DFT results

Q: What does r²SCAN+rVV10 give for Ba4PN [P2/m]?
A: The exfoliation energy per unit area is 41.8 meV/Å², the energy of exfoliation is 225 meV per atom, the single-layer electronic density of states at the Fermi energy is 1.19 per eV per atom, the monolayer work function is 3.07 eV and the monolayer thickness between outermost atomic centers is 3.26 angstrom.

Q: What does r²SCAN+rVV10 give for Ac2GeI2 [R-3m]?
A: The exfoliation energy per unit area is 11.5 meV/Å², the energy of exfoliation is 43 meV per atom, the monolayer IP is 4.94 eV and the depth of the monolayer conduction band minimum below the vacuum level is 4.24 eV.

Task: estimate the r²SCAN+D4 result for 1T-iridium ditelluride.
Answer: exfoliation energy per unit area 45.3 meV/Å² and exfoliation energy E_exf (dispersion term omitted) 26.9 meV/Å²

Task: estimate the r²SCAN+rVV10 result for Ba4PtP [P2/m].
Answer: exfoliation energy per unit area 34.3 meV/Å², energy of exfoliation 209 meV per atom, exfoliation energy from a more stable stacking 34.7 meV/Å², single-layer electronic density of states at the Fermi energy 0.69 per eV per atom and monolayer work function 2.75 eV

Task: estimate the r²SCAN+U+rVV10 result for NiBr2 [R-3m].
Answer: exfoliation energy per unit area 14.5 meV/Å², energy of exfoliation 56 meV per atom, monolayer IP 6.97 eV and depth of the monolayer conduction band minimum below the vacuum level 4.46 eV

Q: What does r²SCAN+rVV10 give for MoBi2O6 [P-421m]?
A: The exfoliation energy per unit area is 44.0 meV/Å² and the exfoliation energy E_exf (dispersion term omitted) is 26.0 meV/Å².

Task: estimate the r²SCAN+rVV10 result for AgCa4N [Cmcm].
Answer: exfoliation energy per unit area 57.6 meV/Å², energy of exfoliation 159 meV per atom, exfoliation energy from a more stable stacking 66.4 meV/Å², single-layer electronic density of states at the Fermi energy 0.44 per eV per atom and monolayer work function 3.05 eV

Q: What does r²SCAN+rVV10 give for CuAsBrCl6 [P1]?
A: The exfoliation energy per unit area is 11.6 meV/Å², the energy of exfoliation is 55 meV per atom, the vacuum level difference between the two sides of the monolayer is 0.59 eV and the monolayer thickness between outermost atomic centers is 3.15 angstrom.